DFT results

Calculations on hexagonal WC(112̄0) deposited on tetragonal Ba₂OTe(001) with r2SCAN+rVV10 yield a shortest nearest-neighbour distance across the interface of 2.77 Å and an interface dipole Δ of 2.32 eV.
Calculations on CrB-type NiB(010) deposited on cubic CaO(100) with r2SCAN+rVV10 yield a shortest nearest-neighbour distance across the interface of 2.05 Å and an interface dipole Δ of 2.39 eV.
With r2SCAN+rVV10, we obtain for cubic HoTl(100) deposited on tetragonal Ba₂PbO₄(001) a shortest nearest-neighbour distance across the interface of 2.08 Å and an interface dipole Δ of 1.14 eV.
Calculations on fcc Au(100) deposited on β-NaN₃(011̄2) with r2SCAN+rVV10 yield a shortest nearest-neighbour distance across the interface of 2.56 Å and an interface dipole Δ of 0.99 eV.
Calculations on cubic ZrIr₃(111) deposited on tetragonal CdAs₂(100) with r2SCAN+rVV10 yield a shortest nearest-neighbour distance across the interface of 2.41 Å and an interface dipole Δ of 0.45 eV.
Calculations on TaN(101̄0) [P6̄m2] deposited on cubic PbS(100) with r2SCAN+rVV10 yield a shortest nearest-neighbour distance across the interface of 3.09 Å and an interface dipole Δ of 1.06 eV.